{"formula": "MgSiO₃ post-perovskite", "case": "uniaxially strained by +2.4% along [100], zero transverse strain", "xc": "HSE06+BSE", "589 nm refractive index with excitonic contributions included": 1.825, "observed": "unstrained MgSiO3 (phase not stated): refractive index = 1.65 (at 589 nm)"}
{"formula": "LuLaO₃", "sg": "P2/m", "case": "superlattice with a 1 + 1 repeat", "xc": "HSE06+BSE", "589 nm refractive index with excitonic contributions included": 2.167}